DFT results

Crystal	Symmetry	System	Method	Remark	Result
TiNb3Al4	Pmn2_1	-	r²SCAN	-	450 nm reflectance 52 %; 550 nm reflectance 53 %; 633 nm reflectance 55 %; 650 nm reflectance 55 %
ScPt2Sn2	P2_1/m	-	r²SCAN	-	Fermi-level DOS including spin-orbit effects 0.37 per eV per atom
CsGe2VBr8	P-3	-	r²SCAN+U+rVV10 shifted to the HSE06 gap	-	theoretical absorption edge offset above E_g 0.02 eV; threshold energy for direct absorption of 10 per micrometer 4.20 eV; α_direct at λ = 589 nm 0.00 per μm; ideal solar cell efficiency η (thickness L = 0.5 μm, direct absorption) 14.7 %
W3RuIr2	P4/mmm	-	r²SCAN	-	W–Ru nearest-neighbor distance 2.73 Å; W–Ir nearest-neighbor distance 2.75 Å
TbYCF2	P3m1	-	r²SCAN	4f levels left out	energy above the convex hull 0.0 meV/atom; calculated density 6.69 g/cm^3
YAu8Al4	I4/mmm	-	r²SCAN	-	plasma energy 5.09 eV; √⟨v_F²⟩ 7.00 ×10⁵ m/s; ρ_0λ product 14.3 ×10⁻¹⁶ Ω m²; minimum plasma frequency 4.62 eV; highest plasma frequency ω_p in any direction 5.92 eV; resistivity–mean free path product along the best axis 11.1 ×10⁻¹⁶ Ω m²
MnF4	Pnma	-	r²SCAN+U+rVV10	-	net magnetic moment μ 0.00 μB per atom
InGa3Se4	P63mc	-	r²SCAN+rVV10	-	vibrational contribution to the free energy at 50 K 28 meV/atom; vibrational contribution to the free energy at 100 K 22 meV/atom; vibrational contribution to the free energy at 200 K 0.0 meV/atom; vibrational contribution to the free energy at 298 K -33 meV/atom; vibrational contribution to the free energy at 600 K -179 meV/atom; vibrational contribution to the free energy at 1000 K -431 meV/atom
Sr6RhCu	P-31c	-	r²SCAN	-	plasma energy 1.61 eV; √⟨v_F²⟩ 2.38 ×10⁵ m/s; ρ_0λ product 50.7 ×10⁻¹⁶ Ω m²; minimum plasma frequency 1.46 eV; highest plasma frequency ω_p in any direction 1.86 eV; resistivity–mean free path product along the best axis 39.8 ×10⁻¹⁶ Ω m²
NaFe(PO4)F	Pbcn	-	r²SCAN+U	-	P–O nearest-neighbor distance 1.50 Å; Fe–O nearest-neighbor distance 1.91 Å; Fe–F nearest-neighbor distance 1.96 Å; Na–O nearest-neighbor distance 2.34 Å
LiTlNpCl5	C2/c	-	r²SCAN+rVV10	-	energy above the convex hull 80 meV/atom; cohesive energy 3.95 eV atom⁻¹; calculated density 4.41 g/cm^3; SOC-corrected formation energy -1.968 eV atom⁻¹
La5Mg	P-62m	-	r²SCAN	-	elastic modulus c11 40.6 GPa; elastic modulus c12 15.9 GPa; elastic modulus c13 16.7 GPa; elastic modulus c33 53.5 GPa; elastic modulus c44 11.3 GPa
Sn6Si3Ge	R3m	-	PET-OMAD-S (machine-learned potential)	-	transverse elastic wave velocity in the polycrystal 2.144 km/s; Debye temperature from elastic wave velocities 233.1 K
AgAlGe2O6	C2/c	electrons	r²SCAN + spin-orbit coupling	-	absolute Seebeck coefficient S(T = 300 K) at doping level N = 1e+18 cm⁻³ -380 μV/K; absolute Seebeck coefficient S(T = 300 K) at doping level N = 1e+19 cm⁻³ -191 μV/K; absolute Seebeck coefficient S(T = 300 K) at doping level N = 1e+20 cm⁻³ -58 μV/K
Ca3YbN2I2	P3m1	-	r²SCAN + spin-orbit coupling	-	spin-splitting energy ΔE (VB) 18 meV; valence-band spin-splitting coefficient α 0.09 eV Å; conduction-band spin splitting 6 meV; spin-splitting strength α in the conduction band 0.25 eV Å
BeNiGe2O6	C2/c	-	HSE	-	theoretical direct gap E_g^dir 4.82 eV